First-principles data

* C<sub>6</sub>H<sub>8</sub>CdN<sub>6</sub>O<sub>6</sub> [#14]: r2SCAN+rVV10 mean Bader charge on cadmium atoms 1.39 e, mean Bader charge on carbon atoms 1.31 e, mean Bader charge on oxygen atoms -1.26 e, mean Bader charge on nitrogen atoms -0.96 e, mean Bader charge on hydrogen atoms 0.51 e
* BaEr<sub>2</sub>Se<sub>4</sub> [#62]: r2SCAN+rVV10 mean Bader charge on barium atoms 1.45 e, mean Bader charge on erbium atoms 1.91 e, mean Bader charge on selenium atoms -1.32 e
* ScTi2Ni2 [P4/mbm]: r²SCAN mean Bader charge on scandium atoms 1.20 e, mean Bader charge on titanium atoms 1.13 e, mean Bader charge on nickel atoms -1.73 e
* CePdGa5 [P4/mmm]: r²SCAN mean Bader charge on cerium atoms 1.24 e, mean Bader charge on palladium atoms -0.96 e, mean Bader charge on gallium atoms -0.06 e
* Y2Ni2O7 [Fd-3m]: r2SCAN+U mean Bader charge on yttrium atoms 2.24 e, mean Bader charge on nickel atoms 1.57 e, mean Bader charge on oxygen atoms -1.09 e
* Ba<sub>2</sub>PdTiO<sub>6</sub> [#225]: r²SCAN mean Bader charge on barium atoms 1.59 e, mean Bader charge on palladium atoms 1.51 e, mean Bader charge on titanium atoms 2.28 e, mean Bader charge on oxygen atoms -1.16 e
* Hf2Pt2Au [P4/mbm]: r²SCAN mean Bader charge on hafnium atoms 1.92 e, mean Bader charge on platinum atoms -1.57 e, mean Bader charge on gold atoms -0.71 e
* Hf<sub>2</sub>Bi [#12]: r²SCAN mean Bader charge on hafnium atoms 0.61 e, mean Bader charge on bismuth atoms -1.22 e
* La2Pd3CuZn4 [P-4m2]: r²SCAN mean Bader charge on lanthanum atoms 1.59 e, mean Bader charge on palladium atoms -0.98 e, mean Bader charge on copper atoms -0.38 e, mean Bader charge on zinc atoms 0.03 e
* ZrNb2Sn [Cmcm]: r²SCAN mean Bader charge on zirconium atoms 1.25 e, mean Bader charge on niobium atoms 0.17 e, mean Bader charge on tin atoms -1.59 e
* WO2F2 [Cc]: r2SCAN+rVV10 mean Bader charge on tungsten atoms 3.26 e, mean Bader charge on oxygen atoms -1.01 e, mean Bader charge on fluorine atoms -0.62 e
* LiInSi<sub>2</sub>O<sub>6</sub> pyroxene: r²SCAN mean Bader charge on lithium atoms 0.91 e, mean Bader charge on indium atoms 2.04 e, mean Bader charge on silicon atoms 3.34 e, mean Bader charge on oxygen atoms -1.60 e
* BaAsTeO<sub>6</sub> [#149]: r²SCAN mean Bader charge on barium atoms 1.71 e, mean Bader charge on arsenic atoms 2.82 e, mean Bader charge on tellurium atoms 2.77 e, mean Bader charge on oxygen atoms -1.22 e
* Rb2Co(H2P2O7)2·2H2O [P-1]: r2SCAN+U mean Bader charge on rubidium atoms 0.91 e, mean Bader charge on cobalt atoms 1.51 e, mean Bader charge on hydrogen atoms 0.66 e, mean Bader charge on phosphorus atoms 3.87 e, mean Bader charge on oxygen atoms -1.50 e
* Sr3Al5 [P63/mmc]: r²SCAN mean Bader charge on strontium atoms 1.25 e, mean Bader charge on aluminum atoms -0.75 e
* Sr<sub>2</sub>Pd<sub>3</sub>Sb<sub>3</sub> [#71]: r2SCAN+rVV10 mean Bader charge on strontium atoms 1.43 e, mean Bader charge on palladium atoms -0.63 e, mean Bader charge on antimony atoms -0.33 e